With MACE-MPA-0 (machine-learned potential), we obtain for Ag₆InSn (space group P4/mmm, tetragonal) a unit cell volume of 154.2 Å³ and a number of atoms in the cell of 8.

Calculations on Ca4P2HI (space group R-3m) with r2SCAN+SOC yield a volume of the conventional unit cell (hexagonal axes, Z = 3) of 616.3 Å³.

Calculations on SrPtBi3 (space group Pmn21) with r2SCAN+rVV10 yield a volume of the conventional unit cell of 297.9 Å³ and a number of atoms in the cell of 10.

Calculations on SnZn₃O₄ (space group Cm, monoclinic) with DFT (PBEsol) yield a unit-cell volume of 208.8 Å³ and a number of formula units Z of 2.

Calculations on Ba₂RuTaO₆ (space group Fm3̄m, cubic) with MACE-MPA-0 (machine-learned potential) yield a unit-cell volume (Z = 4) of 553.2 Å³.

With DFT (r2SCAN), we obtain for VCu₂ (space group Cmcm, orthorhombic) a volume of the conventional unit cell of 145.1 Å³ and a number of formula units Z of 4.

Calculations on Cs₂Sr₂TiTa₂O₁₀ (space group Fmm2, orthorhombic) with DFT (r2SCAN) yield a unit cell volume (68 atoms) of 1021 Å³ and a volume per atom of 15.01 Å³.

Calculations on Mg₂InSbN₄ (space group Pmn2₁, orthorhombic) with r2SCANh yield a unit cell volume of 221.0 Å³ and a number of atoms in the cell of 16.

Calculations on tetragonal CHN with HSE06+D3 (remark: doubtful: two programs disagree under rVV10) yield a volume of the unit cell of 83.25 Å³ and a number of formula units Z of 2.

Calculations on Bi₂Hf₂₄Zr₁₁Ge₁₁O₉₆ (space group Imm2, orthorhombic) with DFT (r2SCAN) yield a unit cell volume of 3174 Å³ and a number of formula units Z of 2.

Calculations on Ca₆Cu₁₆N (space group Im3̄m, cubic) with DFT (r2SCAN) yield a unit cell volume (46 atoms) of 714.4 Å³ and a volume per atom of 15.53 Å³.

Calculations on Ta₅Nb₄Al (space group C2/m, monoclinic) with DFT (r2SCAN) yield a volume of the conventional unit cell of 355.4 Å³ and a number of atoms in the cell of 20.

Calculations on BaNiBi₂ (space group Cmcm, orthorhombic) with r2SCAN+rVV10 yield a unit cell volume of 454.1 Å³, a number of atoms in the cell of 16 and a volume per atom of 28.38 Å³.

With HISS, we obtain for Cd₄MgSe₄Te (space group Imm2, orthorhombic) a unit cell volume of 585.9 Å³ and a number of formula units Z of 2.

With DFT (r2SCAN), we obtain for Y₃MgIn₂ (space group Cmmm, orthorhombic) a unit cell volume (Z = 2) of 320.0 Å³.

With DFT (PBE), we obtain for Pb₂FeNbO₆ (space group P4/mmm, tetragonal) (remark: doubtful) a cell volume (10 atoms) of 131.0 Å³.

Calculations on YTh₃ (space group Pm3̄m, cubic) with DFT (r2SCAN) yield a conventional cell volume of 129.4 Å³ and a number of formula units Z of 1.

With r2SCAN+U, we obtain for Cs23Ca3GdNi4F48 (space group Cm) a unit cell volume of 3424 Å³, a number of formula units Z of 2 and a volume per atom of 21.67 Å³.

Calculations on Ta2NbSi6 (space group C222) with DFT (PBEsol) yield a unit cell volume of 258.7 Å³ and a number of formula units Z of 2.

With DFT (r2SCAN), we obtain for Li2O2 (space group P21/c) a unit cell volume of 68.72 Å³ and a number of formula units Z of 2.

Calculations on NaMn5Se8 (space group Cm) with DFT (r2SCAN) yield a volume of the conventional unit cell of 613.2 Å³, a number of formula units Z of 2 and a volume per atom of 21.90 Å³.

Calculations on ZnIn₂S₄ (space group P6₃mc, hexagonal) with HSE06+D3 yield a cell volume V (Z = 2) of 309.4 Å³.

With DFT (r2SCAN), we obtain for β-Zr₂N₂S a cell volume of 145.8 Å³ and a number of formula units Z of 2.

Calculations on FeAg₉Zn₂ (space group P4/mmm, tetragonal) with DFT (PBEsol) yield a unit cell volume of 190.6 Å³ and a number of atoms in the cell of 12.

With r2SCAN+rVV10, we obtain for KNaZrSe₃ (space group C2/c, monoclinic) a cell volume V (Z = 4) of 700.6 Å³.

Calculations on Sc₃PbB (space group Pm3̄m, cubic) with PET-OMat-S (machine-learned potential) yield a unit cell volume (5 atoms) of 102.7 Å³ and a volume per atom of 20.55 Å³.

Calculations on RbNiP₃O₉ (space group R3, rhombohedral) with MACE-MPA-0 (machine-learned potential) yield a unit cell volume (hexagonal axes) of 657.5 Å³ and a number of atoms in the cell of 42.

Calculations on Mg₅CdHfO₈ (space group Immm, orthorhombic) with DFT (r2SCAN) yield a unit cell volume (Z = 2) of 332.3 Å³.

Calculations on SrCoCu₄ (space group P6̄m2, hexagonal) with PET-OMat-S (machine-learned potential) yield a volume of the conventional unit cell of 93.32 Å³, a number of formula units Z of 1 and a volume per atom of 15.55 Å³.

With PET-OMAD-S (machine-learned potential), we obtain for chalcopyrite LiGaTe2 (space group I-42d) a cell volume of 468.8 Å³ and a number of atoms in the cell of 16.

With hybrid DFT (HSE06), we obtain for B2 PdIn a unit-cell volume of 34.96 Å³ and a number of atoms in the cell of 2.

With MACE-MPA-0 (machine-learned potential), we obtain for Y2Ni3SbCl (space group R3m) a volume of the conventional unit cell (hexagonal axes) of 394.4 Å³, a number of formula units Z of 3 and a volume per atom of 18.78 Å³.